DFT results

formula & space group & theory & result \\
\hline
cubic Au1 Ba2 Pt1 & Fm-3m, no. 225 & DFT-r2SCAN & mean Bader charge (Ba) 1.24 e; mean Bader charge (Pt) -1.44 e; mean Bader charge (Au) -1.04 e \\
tetragonal Ba1 Ge2 Mg2 & I4/mmm, no. 139 & DFT-r2SCAN & mean Bader charge (Ba) 1.22 e; mean Bader charge (Mg) 1.48 e; mean Bader charge (Ge) -2.09 e \\